Computed values

With PET-OMat-S (machine-learned potential), we obtain for In2Ga4N4SbAs (C2, No. 5) a unit cell volume (24 atoms) of 464.0 Å³ and a volume per atom of 19.33 Å³.

Calculations on Tl3CuAu2Cl9 (P-3m1) with r2SCAN+rVV10 yield a unit cell volume of 361.8 Å³ and a number of formula units Z of 1.

With DFT-PBE, we obtain for Ru2NiSi6 (I4/mmm) a unit cell volume of 262.2 Å³ and a number of atoms in the cell of 18.

Calculations on CsTlI3 (Cm, No. 8) with r2SCAN+rVV10 yield a unit cell volume (10 atoms) of 470.6 Å³.

With DFT (r2SCAN), we obtain for Ga2Si2O7 (P-1, No. 2) a unit cell volume (Z = 1) of 121.0 Å³.

Calculations on CuC2N2S2 (P-1, No. 2) with rVV10 yield a unit cell volume of 120.5 Å³ and a number of atoms in the cell of 7.

With DFT-PBEsol, we obtain for GaAlP2 (P-4m2) a unit cell volume (4 atoms) of 81.19 Å³ and a volume per atom of 20.30 Å³.

With DFT-PBEsol, we obtain for Ti3IrPd2Ge2Si (Amm2, No. 38) a unit cell volume (Z = 2) of 267.4 Å³.

With hybrid DFT (HSE06), we obtain for Ag2ZnSnO4 (P2/c) a unit cell volume of 217.0 Å³ and a number of formula units Z of 2.

With PET-OMat-S (machine-learned potential), we obtain for niobium phosphide (I41md, No. 109) a unit cell volume of 129.2 Å³ and a number of atoms in the cell of 8.

With DFT-PBEsol, we obtain for CdZn2Se3 (P63mc, No. 186) a unit cell volume of 290.3 Å³ and a number of formula units Z of 2.

With hybrid DFT (HSE06), we obtain for lead pyrotantalate (Cmc21, No. 36) a unit cell volume of 626.6 Å³ and a number of formula units Z of 4.

With PBE+U, we obtain for RbMnW2O8 (C2/c) a unit cell volume (Z = 4) of 926.9 Å³.

Calculations on Na3Eu3Sb2Bi (P-62m, No. 189) with DFT-PBEsol yield a unit cell volume (Z = 1) of 265.5 Å³ and a volume per atom of 29.50 Å³.

Calculations on Mg2Pd5ZnSi2 (P4/mbm) with DFT (r2SCAN) yield a unit cell volume (20 atoms) of 308.8 Å³ and a volume per atom of 15.44 Å³.

Calculations on Sc3Tc (P4/mmm, No. 123) with DFT (r2SCAN) yield a unit cell volume of 85.00 Å³ and a number of atoms in the cell of 4.

Calculations on B2 RuGa (Pm-3m) with DFT-PBEsol yield a unit cell volume (Z = 1) of 26.74 Å³ and a volume per atom of 13.37 Å³.

With DFT (r2SCAN), we obtain for V4CN3 (Cmmm) a unit cell volume of 140.3 Å³ and a number of atoms in the cell of 16.

Calculations on LuTiN2 (R-3m, No. 166) with DFT (r2SCAN) yield a unit cell volume (hexagonal axes) of 133.9 Å³ and a number of atoms in the cell of 12.

With PET-OMat-S (machine-learned potential), we obtain for TaSb2VO10 (Amm2, No. 38) a unit cell volume (Z = 2) of 459.6 Å³ and a volume per atom of 16.42 Å³.

With hybrid DFT (HSE06), we obtain for sodium ozonide (P21, No. 4) (remark: doubtful: it relaxed to a cell whose proportions differ from the given one's by over 8%) a unit cell volume (8 atoms) of 108.5 Å³.

Calculations on TiAl2 (Pmmn) with DFT (r2SCAN) yield a unit cell volume of 98.21 Å³ and a number of atoms in the cell of 6.

Calculations on Cu10Zn2Sb4S13 (I-42m) with DFT (r2SCAN) yield a unit cell volume of 1116 Å³ and a number of formula units Z of 2.

Calculations on HfZr2 (Cmcm) with DFT (r2SCAN) yield a unit cell volume (12 atoms) of 276.8 Å³ and a volume per atom of 23.07 Å³.